Calculations on In2CdSiO6 in R-3 with SevenNet-l3i5 (machine-learned potential) yield a unit-cell volume (hexagonal axes, Z = 3) of 354.6 Å³ and a volume per atom of 11.82 Å³.
With MACE-MPA-0 (machine-learned potential), we obtain for GaCd3Zr2 in Fmmm a unit-cell volume (48 atoms) of 976.5 Å³ and a volume per atom of 20.34 Å³.
Calculations on PtTe2 in Pa-3 with PBEsol yield a unit-cell volume of 286.2 Å³ and a number of formula units Z of 4.
With PBEsol, we obtain for CuZrHf4 in P4/mmm a unit-cell volume of 119.6 Å³ and a number of formula units Z of 1.
Calculations on Cr2V3 in I4/mmm with r²SCAN yield a unit-cell volume of 126.4 Å³ and a number of formula units Z of 2.
With PBEsol+D3, we obtain for Ba3NF3 in P21/m a unit-cell volume of 306.0 Å³ and a number of formula units Z of 2.
Calculations on V7S8 in P-3m1 with PBE yield a unit-cell volume (15 atoms) of 221.5 Å³ and a volume per atom of 14.77 Å³.
With PET-MAD-S 1.6 (machine-learned potential), we obtain for InGe in P4/mmm a unit-cell volume (Z = 1) of 43.91 Å³.
With EAM (force field), we obtain for Mo3Ti in Fm-3m a unit-cell volume of 256.7 Å³, a number of formula units Z of 4 and a volume per atom of 16.04 Å³.
Calculations on InAuF4 in Cmmm with PBE+D3(BJ) yield a unit-cell volume (Z = 2) of 208.9 Å³.
With MACE-MPA-0 (machine-learned potential), we obtain for NiAs-type BiNi in P63/mmc a unit-cell volume (Z = 2) of 79.76 Å³.
Calculations on NiRu2Hf3 in P4/mmm with PBEsol yield a unit-cell volume of 97.19 Å³, a number of atoms in the cell of 6 and a volume per atom of 16.20 Å³.
With PBEsol+D3, we obtain for CuAuCa2P2 in P-6m2 a unit-cell volume (Z = 1) of 112.0 Å³.
Calculations on T′-Nd2CuO4 in I4/mmm with r²SCAN yield a unit-cell volume (14 atoms) of 191.2 Å³.
Calculations on C8H10S4 in P21 with rVV10 yield a unit-cell volume of 495.8 Å³ and a number of formula units Z of 2.
Calculations on PtK2As2 in Cmcm with optPBE-vdW yield a unit-cell volume (Z = 4) of 574.6 Å³.
With HSE06+D3, we obtain for ScTeCl in Pmmn a unit-cell volume of 174.6 Å³ and a number of atoms in the cell of 6.
Calculations on ordered Sc0.875Al0.125N in Cmmm with LDA yield a unit-cell volume of 339.4 Å³ and a number of atoms in the cell of 32.
Calculations on NiPtZr2 in Amm2 with PBEsol yield a unit-cell volume (8 atoms) of 140.5 Å³.
With HSE06, we obtain for Ti3Mg2Bi4PbO15 in R3c a unit-cell volume (hexagonal axes, Z = 6) of 1893 Å³ and a volume per atom of 12.62 Å³.
With PBEsol, we obtain for GdSiO in C2/m a unit-cell volume of 208.2 Å³ and a number of atoms in the cell of 12.
Calculations on Sc8C2N2Se3S in C2/m with PET-OMAD-S (machine-learned potential) yield a unit-cell volume of 483.5 Å³ and a number of formula units Z of 2.
Calculations on PdRb2IBr3 in Amm2 with r2SCAN+rVV10 yield a unit-cell volume of 526.0 Å³, a number of formula units Z of 2 and a volume per atom of 37.57 Å³.
Calculations on VTi2HfO8 in Imm2 with MACE-MPA-0 (machine-learned potential) yield a unit-cell volume (Z = 2) of 268.8 Å³.
Calculations on L21 AlAu2Sc with PBE yield a unit-cell volume (16 atoms) of 287.2 Å³ and a volume per atom of 17.95 Å³.
Calculations on Ni3RuY4 in P4/mmm with PET-OMat-S (machine-learned potential) yield a unit-cell volume of 155.2 Å³ and a number of atoms in the cell of 8.
With HISS, we obtain for Pt3CoCa2 in C2/m a unit-cell volume (Z = 2) of 220.0 Å³.
Calculations on FeNi in Pmm2 with PBEsol yield a unit-cell volume (6 atoms) of 65.48 Å³ and a volume per atom of 10.91 Å³.
With r²SCAN, we obtain for Ta2TiAl9 in Fmmm a unit-cell volume (48 atoms) of 751.1 Å³.
Calculations on CuAu-I AlGaAs2 with PET-OMAD-S (machine-learned potential) yield a unit-cell volume of 91.35 Å³ and a number of formula units Z of 1.
Calculations on anorpiment (As2S3) in P-1 with r2SCAN+rVV10 yield a unit-cell volume of 492.6 Å³ and a number of formula units Z of 4.
Calculations on Ti11Pt4Zn9 in Cmmm with r²SCAN yield a unit-cell volume of 754.6 Å³ and a number of atoms in the cell of 48.